Computed values

At the PBEsol level, CsPbF3 (Cm) shows a cell volume V (Z = 2) of 221.2 Å³ and a volume per atom of 22.12 Å³. According to HSEsol, trigonal Al2 H2 Sr1 (P3̄m1) has a cell volume V (Z = 1) of 80.77 Å³. At the rev-vdW-DF2 level, tetragonal Fe2 S1 Se1 (P4mm) shows a cell volume V (4 atoms) of 67.91 Å³. At the PBEsol level, orthorhombic B2 Co1 Mn1 (Pmn2₁) shows a cell volume V (Z = 2) of 62.46 Å³. At the GFN1-xTB (tight binding) level, rutile titanium dioxide (P4₂/mnm) shows a cell volume V of 55.58 Å³ and a number of atoms in the cell of 6. At the r2SCAN+rVV10 level, monoclinic F8 O1 S1 (Cc) shows a cell volume V of 520.0 Å³, a number of formula units Z of 4 and a volume per atom of 13.00 Å³. At the r2SCAN level, Lu6Mn23 (Fm-3m) shows a cell volume V of 1971 Å³, a number of atoms in the cell of 116 and a volume per atom of 16.99 Å³. At the AM05 level, hexagonal ruthenium sesquisilicide (Ru₂Si₃) (P6₃/mmc) shows a cell volume V (Z = 2) of 145.5 Å³. According to r2SCAN, tetragonal C4 N4 Nb3 V1 Zr4 (P4mm) has a cell volume V (16 atoms) of 185.6 Å³ and a volume per atom of 11.60 Å³. According to PET-MAD-S 1.6+D3(BJ) (machine-learned potential), Sr2AlSbO6 (Fm-3m) has a cell volume V (40 atoms) of 465.4 Å³. At the HSE06 level, hexagonal Al2 La1 Li3 (P6/mmm) shows a cell volume V (Z = 1) of 126.5 Å³. At the r2SCAN level, monoclinic C2 Co1 Nd1 (Cc) shows a cell volume V (Z = 4) of 206.6 Å³. According to rev-vdW-DF2, trigonal Po2 Te1 (P3̄m1) has a cell volume V of 106.5 Å³, a number of atoms in the cell of 3 and a volume per atom of 35.50 Å³. According to r2SCAN, trigonal C3 Ta2 Zr1 (P3̄m1) has a cell volume V (6 atoms) of 70.08 Å³ and a volume per atom of 11.68 Å³. At the PBEsol level, monoclinic Lu1 O7 Si2 Y1 (C2) shows a cell volume V of 280.2 Å³, a number of atoms in the cell of 22 and a volume per atom of 12.73 Å³. At the r2SCAN+rVV10 level, orthorhombic titanium monoboride (TiB) (Cmcm) shows a cell volume V (Z = 4) of 84.24 Å³. At the r2SCAN level, tetragonal Ag1 Sn2 (I4/mcm) shows a cell volume V (Z = 4) of 284.5 Å³. At the PBEsol level, monoclinic Br1 Cl1 K2 (C2/m) shows a cell volume V of 524.9 Å³ and a number of atoms in the cell of 16. According to r2SCANh, Hg3ZnSe4 (I-42m) has a cell volume V of 439.2 Å³ and a number of atoms in the cell of 16. According to r2SCAN, GdMn2Ge2 (I4/mmm) has a cell volume V of 183.5 Å³, a number of atoms in the cell of 10 and a volume per atom of 18.35 Å³. At the r2SCAN level, Ce3Ni2O6 (I4/mmm) (remark: doubtful) shows a cell volume V of 284.3 Å³ and a number of formula units Z of 2. According to r2SCAN, hcp osmium has a cell volume V (2 atoms) of 28.02 Å³. At the PBEsol level, monoclinic Ca1 Mg2 S3 (C2/m) shows a cell volume V of 227.7 Å³ and a number of formula units Z of 2. At the PW91 level, BaPbZr2O6 (Pmm2) shows a cell volume V of 150.7 Å³ and a number of formula units Z of 1.